[r2SCAN+rVV10] Zn12Sc (I4/mmm): D_calc = 7.32 g/cm³, decomposition energy (negative if stable) = -9 meV per atom, cohesive energy of the solid = 2.04 eV/atom, DOS at the Fermi level = 0.18 per eV per atom
[DFT (PBE)] Nowotny–Juza ZnLiN: D_calc = 4.81 g/cm³, decomposition energy (negative if stable) = -71 meV per atom, cohesive energy of the solid = 2.92 eV/atom [experiment: density 4.61 g/cm³ (antifluorite type)]
[r2SCAN meta-GGA] ZrCaO3 (R-3): D_calc = 4.36 g/cm³, decomposition energy (negative if stable) = 17 meV per atom, cohesive energy of the solid = 6.84 eV/atom [experiment: ZrCaO3 (perovskite type, Pnma): density 4.621 g/cm³ (X-ray cell volume)]
[r2SCAN meta-GGA] CrMoBH (P4/mbm), no spin: D_calc = 7.72 g/cm³, cohesive energy of the solid = 4.53 eV/atom, DOS at the Fermi level = 0.542 per eV per atom
[DFT (PBE)] Pt2TlSe3 (P-3m1): D_calc = 9.08 g/cm³, cohesive energy of the solid = 3.94 eV/atom
[vdW-DF3-opt2] AuPO4 (C2/c): D_calc = 5.81 g/cm³, decomposition energy (negative if stable) = -113 meV per atom
[DFT (PBE)] Ba3SeCl4 (I4/mcm): D_calc = 4.22 g/cm³, decomposition energy (negative if stable) = 117 meV per atom, cohesive energy of the solid = 4.13 eV/atom
[DFT (PBE)] FeUSi (Pnma): D_calc = 11.54 g/cm³, decomposition energy (negative if stable) = -5 meV per atom, cohesive energy of the solid = 5.71 eV/atom, DOS at the Fermi level = 1.45 per eV per atom
[r2SCAN+rVV10] TaTi2O6Br (Cmcm): D_calc = 5.49 g/cm³, decomposition energy (negative if stable) = 17 meV per atom, cohesive energy of the solid = 6.70 eV/atom
[r2SCAN meta-GGA] CoCs2H5 (Fmm2): D_calc = 3.17 g/cm³, cohesive energy of the solid = 2.31 eV/atom
[r2SCAN meta-GGA] PtLi6Na2O6 (R-3): D_calc = 4.62 g/cm³, decomposition energy (negative if stable) = 21 meV per atom, cohesive energy of the solid = 3.99 eV/atom
[r2SCAN meta-GGA] Mg2Y5H8 (I4/mmm): D_calc = 3.78 g/cm³, decomposition energy (negative if stable) = 7 meV per atom, cohesive energy of the solid = 3.50 eV/atom, DOS at the Fermi level = 0.25 per eV per atom